First-principles data

| compound | space group | system | theory | result |
|---|---|---|---|---|
| MgIrF6 (01-12) surface | R-3 | outermost layer half a layer of F, subsurface 2 F and MgIr | r2SCAN meta-GGA | shift of the outer F atoms toward the vacuum, relative to the slab midplane 0.07 Å |
| AlTiN2 (100) surface | P4/mmm | outermost layer half a layer of AlN, subsurface TiN | r2SCAN meta-GGA | shift of the outer Al atoms toward the vacuum, relative to the slab midplane -0.29 Å; shift of the outer N atoms toward the vacuum, relative to the slab midplane -0.07 Å |
| Co5Ni4 (100) surface | I4/mmm | outermost layer half a layer of CoNi2, subsurface Co2Ni | r2SCAN meta-GGA | shift of the outer Ni atoms toward the vacuum, relative to the slab midplane -0.09 Å; shift of the outer Co atoms toward the vacuum, relative to the slab midplane -0.14 Å |
| Cu3Si (111) surface | Pm-3m | outermost layer Cu3Si, subsurface Cu3Si | r2SCAN meta-GGA | shift of the outer Cu atoms toward the vacuum, relative to the slab midplane 0.00 Å; shift of the outer Si atoms toward the vacuum, relative to the slab midplane 0.05 Å |
| BaZnCl4 (010) surface | Pbcn | outermost layer 2 Cl, subsurface Zn | r²SCAN+rVV10 | shift of the outer Cl atoms toward the vacuum, relative to the slab midplane 0.03 Å |
| Ba2NCl | R-3m | (0001) surface, ending in half a plane of Cl over Ba | r²SCAN+rVV10 | shift of the outer Cl atoms toward the vacuum, relative to the slab midplane -0.28 Å |
| Gd2Ti4O11 (001) surface | C2/c | outermost layer 2 O, subsurface GdTiO | r2SCAN meta-GGA | shift of the outer O atoms toward the vacuum, relative to the slab midplane 0.03 Å |
| BaSrGa3 (010) surface | Cmcm | outermost layer Ba, subsurface Ga | r2SCAN meta-GGA | shift of the outer Ba atoms toward the vacuum, relative to the slab midplane 0.05 Å |
| Ruddlesden-Popper Ba2ZrO4 | I4/mmm | (001) surface, ending in O over Ba | r2SCAN meta-GGA | shift of the outer O atoms toward the vacuum, relative to the slab midplane -0.03 Å |
| InSbS4 (101) surface | Imma | outermost layer half a layer of Sb, subsurface 3 S | r2SCAN meta-GGA | shift of the outer Sb atoms toward the vacuum, relative to the slab midplane -0.11 Å |
| Sr7Hf(BO3)6 | R-3 | (31-42) surface, ending in 2 O over O and BO | r2SCAN meta-GGA | shift of the outer O atoms toward the vacuum, relative to the slab midplane -0.50 Å |
| Ba2ScO4 | I4/mmm | (103) surface, ending in half a plane of ScO over Ba | r2SCAN meta-GGA | shift of the outer Sc atoms toward the vacuum, relative to the slab midplane -0.31 Å; shift of the outer O atoms toward the vacuum, relative to the slab midplane 0.17 Å |
| Mg2CdO3 | P-3m1 | (10-11) surface, ending in half a plane of Cd over O | r2SCAN meta-GGA | shift of the outer Cd atoms toward the vacuum, relative to the slab midplane 0.18 Å |
| montroydite (HgO) | - | (011) slab, outermost layer O, subsurface 2 Hg | r²SCAN+rVV10 | shift of the outer O atoms toward the vacuum, relative to the slab midplane -0.10 Å |
| LaY3O6 (100) surface | Ia-3 | outermost layer half a layer of O, subsurface half a layer of Y, Y, 2 O, half a layer of O and 2 O | r2SCAN meta-GGA | shift of the outer O atoms toward the vacuum, relative to the slab midplane -0.29 Å |
| tetragonal ZrOS (001) surface | P4/nmm | outermost layer S, subsurface Zr | r2SCAN meta-GGA | shift of the outer S atoms toward the vacuum, relative to the slab midplane 0.11 Å |